Simulation summary

orthorhombic NaCuPuS3 in Cmcm was studied in r2SCAN meta-GGA, where its DOS effective mass m_d* of the conduction band equals 6.9 mₑ, its N_c at room temperature equals 4.5e+20 per cm³, its CB1–CB2 separation within the CBM spin channel equals 0.00 eV, its energy offset to the CBM of the other spin channel equals 1.31 eV, its hole effective mass equals 2.6 mₑ and its hole DOS effective mass equals 2.3 mₑ.
SbPF6 in Pm was studied in r2SCAN+rVV10, where its DOS effective mass m_d* of the conduction band equals 2.8 mₑ, its N_c at room temperature equals 1.1e+20 per cm³, its ΔE to next CB equals 1.20 eV, its hole effective mass equals 3.5 mₑ, its hole DOS effective mass equals 6.0 mₑ and its effective density of states at the valence band edge at room temperature equals 3.7e+20 per cm³.
Within r2SCAN+U+rVV10, orthorhombic K2AgMnBr5 in Cmc21 is found to have a DOS effective mass m_d* of the conduction band of 0.41 mₑ, a N_c at room temperature of 6.5e+18 per cm³, a CB1–CB2 separation within the CBM spin channel of 0.44 eV, a hole effective mass of 6.9 mₑ, a hole DOS effective mass of 7.9 mₑ and an effective density of states at the valence band edge at room temperature of 5.6e+20 per cm³.
Within r2SCAN+rVV10, orthorhombic Cs2RbRhO2 in Pnnm is found to have a DOS effective mass m_d* of the conduction band of 20 mₑ, a N_c at room temperature of 2.3e+21 per cm³, a CB1–CB2 separation within the CBM spin channel of 0.00 eV, a hole effective mass of 3.0 mₑ, a hole DOS effective mass of 6.0 mₑ and an effective density of states at the valence band edge at room temperature of 3.7e+20 per cm³.
NaMnF3 in Pnma was studied in r2SCAN+U, where its DOS effective mass m_d* of the conduction band equals 0.54 mₑ, its N_c at room temperature equals 9.9e+18 per cm³, its CB1–CB2 separation within the CBM spin channel equals 1.67 eV, its hole effective mass equals 14 mₑ, its hole DOS effective mass equals 15 mₑ and its effective density of states at the valence band edge at room temperature equals 1.4e+21 per cm³.
rhombohedral RbZn2NpBr8 in R-3 was studied in r2SCAN+rVV10, where its DOS effective mass m_d* of the conduction band equals 18 mₑ, its N_c at room temperature equals 1.9e+21 per cm³, its CB1–CB2 separation within the CBM spin channel equals 0.09 eV, its energy offset to the CBM of the other spin channel equals 0.80 eV, its hole DOS effective mass equals 17 mₑ and its effective density of states at the valence band edge at room temperature equals 1.8e+21 per cm³.
Within r2SCAN+U, triclinic Mn5Sn(PO4)6 in P1 is found to have a DOS effective mass m_d* of the conduction band of 2.5 mₑ, a N_c at room temperature of 9.7e+19 per cm³, a CB1–CB2 separation within the CBM spin channel of 0.09 eV, an energy offset to the CBM of the other spin channel of 0.45 eV, a hole effective mass of 2.9 mₑ and a hole DOS effective mass of 2.0 mₑ.
Within r2SCAN+rVV10, monoclinic Cs2ZrCl8 in C2/m is found to have a DOS effective mass m_d* of the conduction band of 9.3 mₑ, a N_c at room temperature of 7.1e+20 per cm³, a ΔE to next CB of 0.84 eV, a hole effective mass of 3.4 mₑ, a hole DOS effective mass of 4.5 mₑ and an effective density of states at the valence band edge at room temperature of 2.4e+20 per cm³.
monoclinic RbOsOCl4 in C2/m was studied in r2SCAN+rVV10, where its DOS effective mass m_d* of the conduction band equals 6.8 mₑ, its N_c at room temperature equals 4.4e+20 per cm³, its CB1–CB2 separation within the CBM spin channel equals 0.56 eV, its hole effective mass equals 0.95 mₑ, its hole DOS effective mass equals 4.5 mₑ and its effective density of states at the valence band edge at room temperature equals 2.4e+20 per cm³.
orthorhombic Ag2MgCr2O8 in Amm2 was studied in r2SCAN meta-GGA, where its DOS effective mass m_d* of the conduction band equals 3.6 mₑ, its N_c at room temperature equals 1.7e+20 per cm³, its ΔE to next CB equals 0.05 eV, its hole effective mass equals 4.1 mₑ, its hole DOS effective mass equals 3.7 mₑ and its effective density of states at the valence band edge at room temperature equals 1.8e+20 per cm³.
rhombohedral BaOsF6 in R-3 was studied in r2SCAN meta-GGA, where its DOS effective mass m_d* of the conduction band equals 27 mₑ, its N_c at room temperature equals 3.5e+21 per cm³, its CB1–CB2 separation within the CBM spin channel equals 0.00 eV, its energy offset to the CBM of the other spin channel equals 2.34 eV, its hole effective mass equals 20 mₑ and its hole DOS effective mass equals 19 mₑ.
Cu2FeCl6 in P-1 was studied in r2SCAN+U+rVV10, where its DOS effective mass m_d* of the conduction band equals 8.0 mₑ, its N_c at room temperature equals 5.7e+20 per cm³, its CB1–CB2 separation within the CBM spin channel equals 0.67 eV, its hole effective mass equals 4.8 mₑ, its hole DOS effective mass equals 7.9 mₑ and its effective density of states at the valence band edge at room temperature equals 5.6e+20 per cm³.
trigonal KMnCrCl6 in P-31c was studied in r2SCAN+U+rVV10, where its DOS effective mass m_d* of the conduction band equals 17 mₑ, its N_c at room temperature equals 1.8e+21 per cm³, its CB1–CB2 separation within the CBM spin channel equals 0.00 eV, its energy offset to the CBM of the other spin channel equals 1.27 eV, its hole effective mass equals 13 mₑ and its hole DOS effective mass equals 8.0 mₑ.
orthorhombic BaO3 in Aea2 was studied in r2SCAN meta-GGA, where its DOS effective mass m_d* of the conduction band equals 1.3 mₑ, its N_c at room temperature equals 3.9e+19 per cm³, its ΔE to next CB equals 0.25 eV, its hole effective mass equals 2.7 mₑ, its hole DOS effective mass equals 2.6 mₑ and its effective density of states at the valence band edge at room temperature equals 1.1e+20 per cm³.
Within r2SCAN meta-GGA, cubic RbNa3Pa4O12 in Im-3 is found to have a DOS effective mass m_d* of the conduction band of 4.3 mₑ, a N_c at room temperature of 2.3e+20 per cm³, a ΔE to next CB of 0.13 eV, a hole effective mass of 1.5 mₑ, a hole DOS effective mass of 3.5 mₑ and an effective density of states at the valence band edge at room temperature of 1.6e+20 per cm³.
trigonal BaSrFe4O8 in P-31m was studied in r2SCAN+U, where its DOS effective mass m_d* of the conduction band equals 32 mₑ, its N_c at room temperature equals 4.6e+21 per cm³, its CB1–CB2 separation within the CBM spin channel equals 0.00 eV, its hole effective mass equals 4.8 mₑ, its hole DOS effective mass equals 9.7 mₑ and its effective density of states at the valence band edge at room temperature equals 7.5e+20 per cm³.